DFT results

PBEsol+DMFT run on RuIrO4 (No. 65) finished: Sommerfeld coefficient γ = 11.208 mJ/(mol K²)
PBEsol+DMFT run on AuCd-type MoPt, strained +1.2% in shear between [010] and [001] finished: Sommerfeld coefficient γ = 3.788 mJ/(mol K²)
PBEsol+DMFT run on La3RhZn2 (P4/mmm) finished: Sommerfeld coefficient γ = 12.966 mJ/(mol K²)
PBEsol+DMFT run on WV2C2 (No. 166) finished: Sommerfeld coefficient γ = 11.510 mJ/(mol K²)
PBEsol+DMFT run on BaCoIn3 (No. 221) finished: Sommerfeld coefficient γ = 6.580 mJ/(mol K²)
PBEsol+DMFT run on Ta4CrW3N4 (I4mm), +3% biaxial strain in the (001) plane, other dimensions held (remark: doubtful: the k-mesh, or the interpolation on it, may be too coarse) finished: Sommerfeld coefficient γ = 8.81 mJ/(mol K²)
PBEsol+DMFT run on ordered Hf0.5Zr0.5Fe2 (No. 216), -2% uniaxial deformation along [001] finished: Sommerfeld coefficient γ = 25.932 mJ/(mol K²)
PBEsol+DMFT run on RuCoNi (No. 107) finished: Sommerfeld coefficient γ = 21.594 mJ/(mol K²)
PBEsol+DMFT run on FeTi2Si2 (No. 12) finished: Sommerfeld coefficient γ = 7.155 mJ/(mol K²)
PBEsol+DMFT run on tricobalt boride (Co3B) (No. 62) finished: Sommerfeld coefficient γ = 40.80 mJ/(mol K²); vs observed: Sommerfeld coefficient 21.148 mJ/(mol K²)
PBEsol+DMFT run on CaCuO2 (P4/mmm), +0.75% uniaxial strain along [110] finished: Sommerfeld coefficient γ = 3.900 mJ/(mol K²)
PBEsol+DMFT run on Y2RuNi (P4/mmm) finished: Sommerfeld coefficient γ = 4.492 mJ/(mol K²)
PBEsol+DMFT run on VCuPd2 (No. 119) finished: Sommerfeld coefficient γ = 26.964 mJ/(mol K²)
PBEsol+DMFT run on Ti2W7 (P-3m1), +1.2% uniaxial strain along [1-100] finished: Sommerfeld coefficient γ = 17.208 mJ/(mol K²)
PBEsol+DMFT run on Hf2CrNi (No. 123) finished: Sommerfeld coefficient γ = 19.836 mJ/(mol K²)
PBEsol+DMFT run on A15 Nb3Au, (111) in-plane biaxial strain of -3% finished: Sommerfeld coefficient γ = 14.460 mJ/(mol K²); vs observed: unstrained Nb3Au (A15, Pm-3n): Sommerfeld coefficient 22.84 mJ/(mol K²)
PBEsol+DMFT run on VMoNi8 (No. 83) finished: Sommerfeld coefficient γ = 34.86 mJ/(mol K²)
PBEsol+DMFT run on IrPdSi2 (No. 26), (010) surface plane, slab thickness = 6.1 Å finished: Sommerfeld coefficient γ = 2.904 mJ/(mol K²)
PBEsol+DMFT run on ScTi2Co3 (No. 123) finished: Sommerfeld coefficient γ = 25.200 mJ/(mol K²)
PBEsol+DMFT run on ZrFe2Si2 (I4/mmm) finished: Sommerfeld coefficient γ = 11.095 mJ/(mol K²)
PBEsol+DMFT run on Ti2NiP (No. 11) finished: Sommerfeld coefficient γ = 7.480 mJ/(mol K²)
PBEsol+DMFT run on ordered CrSb0.25P1.75 (No. 1), at 5 GPa finished: Sommerfeld coefficient γ = 3.306 mJ/(mol K²)
PBEsol+DMFT run on Hf3TiC2N2 (No. 123) finished: Sommerfeld coefficient γ = 4.968 mJ/(mol K²)
PBEsol+DMFT run on molybdenum (Mo) finished: Sommerfeld coefficient γ = 1.521 mJ/(mol K²); vs observed: Sommerfeld coefficient 1.8 mJ/(mol K²) (bcc)